Simulation summary

C15 Laves phase BaPd2 in Fd-3m, electrons; r²SCAN+SOC (remark: The undoped crystal's own electrons and holes change the coefficient by 10 μV/K or more up to 10²¹ per cm³ at 300 K, up to 10²¹ at 600 K and up to 10²¹ at 900 K, and the second set's often at heavier doping and lower temperature too. Those values hang on the overlap, and on giving electrons and holes the same relaxation time. HSE06 gives these bands no gap); Seebeck coefficient S at T = 300 K and doping concentration 1e+18 cm⁻³: -28 μV K⁻¹; Seebeck coefficient S at T = 300 K and doping concentration 1e+19 cm⁻³: -28 μV K⁻¹; Seebeck coefficient S at T = 300 K and doping concentration 1e+20 cm⁻³: -30 μV K⁻¹; Seebeck coefficient S at T = 300 K and doping concentration 1e+21 cm⁻³: -31 μV K⁻¹
rhombohedral In6TeO12 in R-3; r²SCAN; Vzz at the In nucleus: -14.8 ×10²¹ V/m²; η of the EFG at In: 0.34; magnitude of the In quadrupole coupling constant: 276 MHz; highest zero-field quadrupole resonance frequency of the In nuclei: 45.5 MHz; Vzz at the Te nucleus: 1.06 ×10²¹ V/m²; η of the EFG at Te: 0.00
monoclinic SnS2 in P2_1/c, ε_biax = -1% in the (100) plane; r²SCAN+D3(BJ); V/N: 27.0 Å^3/atom
orthorhombic Au2Li in Cmcm; r²SCAN; ρλ along the worst axis: 19.9 ×10⁻¹⁶ Ω m²